Calculated properties

1. TaPtCuAl in F-43m: EAM (force field) minimum optical phonon frequency ω_min at the Γ point (imaginary modes negative) 111.1 1/cm